formula	space group	theory	remark	result
TlBi3F10	Fm-3m	r2SCAN meta-GGA	-	highest phonon frequency 488 cm-1; highest longitudinal phonon frequency at gamma 480 cm-1; mean phonon frequency 184 cm-1; Debye temperature of the mean phonon frequency 353 K; widest phonon gap 78 cm-1; zero point energy 34.3 meV/atom
Sr3Ca5Te8	R-3m	r2SCAN+rVV10	-	highest phonon frequency 219 cm-1; highest longitudinal phonon frequency at gamma 219 cm-1; mean phonon frequency 115 cm-1; Debye temperature of the mean phonon frequency 221 K; widest phonon gap 0 cm-1; zero point energy 21.4 meV/atom
MgFeScO4	Imma	r2SCAN+U	-	highest phonon frequency 710 cm-1; highest longitudinal phonon frequency at gamma 705 cm-1; mean phonon frequency 379 cm-1; Debye temperature of the mean phonon frequency 726 K; widest phonon gap 0 cm-1; zero point energy 70.4 meV/atom
C12H36Br2P4Tc	I-42m	r2SCAN+rVV10	has imaginary modes	highest phonon frequency 3163 cm-1
MnV2O6	C2/c	r2SCAN+U	-	highest phonon frequency 1004 cm-1; highest longitudinal phonon frequency at gamma 1004 cm-1; mean phonon frequency 391 cm-1; Debye temperature of the mean phonon frequency 749 K; widest phonon gap 90 cm-1; zero point energy 72.6 meV/atom
MnInGaF6	P312	r2SCAN+U	-	highest phonon frequency 515 cm-1; mean phonon frequency 241 cm-1; Debye temperature of the mean phonon frequency 462 K; widest phonon gap 20 cm-1; zero point energy 44.8 meV/atom; isochoric specific heat at 298 K 0.551 J/(g K)
NbV2O7	Pa-3	r2SCAN+U	has imaginary modes; may be too low, without LO-TO splitting	highest phonon frequency 934 cm-1
Ca3MgO4	Cmmm	r2SCAN meta-GGA	-	highest phonon frequency 608 cm-1; highest longitudinal phonon frequency at gamma 608 cm-1; mean phonon frequency 306 cm-1; Debye temperature of the mean phonon frequency 587 K; widest phonon gap 0 cm-1; zero point energy 56.9 meV/atom
Mg2RuO4	P4122	r2SCAN meta-GGA	-	highest phonon frequency 724 cm-1; highest longitudinal phonon frequency at gamma 724 cm-1; mean phonon frequency 396 cm-1; Debye temperature of the mean phonon frequency 760 K; widest phonon gap 0 cm-1; zero point energy 73.7 meV/atom
Rb4Fe2O5	C2/c	r2SCAN+U	-	highest phonon frequency 765 cm-1; highest longitudinal phonon frequency at gamma 759 cm-1; mean phonon frequency 237 cm-1; Debye temperature of the mean phonon frequency 454 K; widest phonon gap 58 cm-1; zero point energy 44.0 meV/atom
Sr2GeO4	Pna21	r2SCAN meta-GGA	-	highest phonon frequency 819 cm-1; highest longitudinal phonon frequency at gamma 819 cm-1; mean phonon frequency 314 cm-1; Debye temperature of the mean phonon frequency 602 K; widest phonon gap 227 cm-1; zero point energy 58.3 meV/atom
Rb2SnSi3O9	P63/m	r2SCAN meta-GGA	-	highest phonon frequency 1162 cm-1; mean phonon frequency 445 cm-1; Debye temperature of the mean phonon frequency 853 K; widest phonon gap 177 cm-1; zero point energy 82.7 meV/atom; isochoric specific heat at 298 K 0.496 J/(g K)
CaTaAsO6	P-31c	r2SCAN meta-GGA	-	highest phonon frequency 774 cm-1; mean phonon frequency 393 cm-1; Debye temperature of the mean phonon frequency 754 K; widest phonon gap 35 cm-1; zero point energy 73.1 meV/atom; isochoric specific heat at 298 K 0.417 J/(g K)
CuAl2-type FeSn2	-	r2SCAN meta-GGA	-	highest phonon frequency 204 cm-1; mean phonon frequency 133 cm-1; Debye temperature of the mean phonon frequency 255 K; widest phonon gap 0 cm-1; zero point energy 24.7 meV/atom; isochoric specific heat at 298 K 0.246 J/(g K)
Heusler ScPd2In	Fm-3m	r2SCAN meta-GGA	-	highest phonon frequency 232 cm-1; mean phonon frequency 127 cm-1; Debye temperature of the mean phonon frequency 244 K; widest phonon gap 41 cm-1; zero point energy 23.6 meV/atom; isochoric specific heat at 298 K 0.258 J/(g K)
BaCuTeO6	P312	r2SCAN meta-GGA	-	highest phonon frequency 698 cm-1; highest longitudinal phonon frequency at gamma 696 cm-1; mean phonon frequency 355 cm-1; Debye temperature of the mean phonon frequency 680 K; widest phonon gap 60 cm-1; zero point energy 65.9 meV/atom